First-principles data

| compound | space group | method | result |
|---|---|---|---|
| orthorhombic BiLa4Sb | Cmcm | GGA-PBE | volume of the conventional unit cell 808.6 Å³; number of atoms in the cell 24 |
| monoclinic AsMn2O5 | C2/c | r2SCAN+U | volume of the conventional unit cell (Z = 4) 396.5 Å³ |
| tetragonal PdSb2U | P4/nmm | PBEsol+D3(BJ) | volume of the conventional unit cell (Z = 2) 167.1 Å³ |
| tetragonal ordered ZnS0.8Te0.2 | I-4m2 | Stillinger-Weber (force field) | volume of the conventional unit cell 433.6 Å³; number of atoms in the cell 20; volume per atom 21.68 Å³ |
| tetragonal BInNbTi2 | P4/mmm | GGA-PBEsol | volume of the conventional unit cell (Z = 1) 80.21 Å³ |
| MgHfPtZn | F-43m | WC | volume of the conventional unit cell (Z = 4) 266.3 Å³ |
| cubic AlI32K24Mg3 | Fm-3m | r2SCAN+rVV10 | volume of the conventional unit cell (Z = 8) 21290 Å³ |
| NaCuBi2O2Se2 | P-4m2 | r²SCAN | volume of the conventional unit cell 147.9 Å³; number of formula units Z 1 |
| cubic Ag2InMg | Fm-3m | GGA-PBE | volume of the conventional unit cell (16 atoms) 310.2 Å³; volume per atom 19.39 Å³ |
| triclinic Cs3KLi4O4 | P1 | GGA-PBEsol | volume of the conventional unit cell 295.4 Å³; number of formula units Z 1 |
| tetragonal IrNbZr2 | P4/mmm | r²SCAN | volume of the conventional unit cell (4 atoms) 74.36 Å³; volume per atom 18.59 Å³ |
| Sc2AlN3 | Cmcm | PET-OMat-S (machine-learned potential) | volume of the conventional unit cell (24 atoms) 255.5 Å³; volume per atom 10.65 Å³ |
| L12 Pt3Sn | - | revPBE | volume of the conventional unit cell 67.67 Å³; number of formula units Z 1 |
| tetragonal Cd4MnRh2 | P4/mmm | HSE | volume of the conventional unit cell (Z = 1) 132.4 Å³ |
| orthorhombic B3Fe2Mn | Pmma | r²SCAN | volume of the conventional unit cell 103.2 Å³; number of atoms in the cell 12 |
| monoclinic LaO4Sr | Cm | GGA-PBEsol | volume of the conventional unit cell (Z = 2) 189.0 Å³; volume per atom 15.75 Å³ |
| orthorhombic Be3HgS2Se2 | Pmm2 | PET-OMat-S (machine-learned potential) | volume of the conventional unit cell 148.4 Å³; number of atoms in the cell 8 |
| orthorhombic ordered Hf0.5Zr0.5NbO4 | Amm2 | r²SCAN | volume of the conventional unit cell (24 atoms) 260.0 Å³ |
| triclinic GeN8SiSnZn4Zr | P1 | GGA-PBE | volume of the conventional unit cell 200.0 Å³; number of formula units Z 1 |
| La2GeSi3 | Fmmm | r²SCAN | volume of the conventional unit cell 1071 Å³; number of formula units Z 8; volume per atom 22.31 Å³ |
| monoclinic ordered ScGa0.5Al0.5O3 | Cm | PET-OMat-S (machine-learned potential) | volume of the conventional unit cell 227.9 Å³; number of atoms in the cell 20 |
| orthorhombic ordered Sr0.5Ca0.5NbO3 | Pmn21 | r²SCAN | volume of the conventional unit cell (20 atoms) 253.4 Å³ |
| HfGeSi2O8 | I-4m2 | GGA-PBE | volume of the conventional unit cell (24 atoms) 249.5 Å³ |
| trigonal F6HgLiNa | P312 | HSE | volume of the conventional unit cell 117.6 Å³; number of atoms in the cell 9 |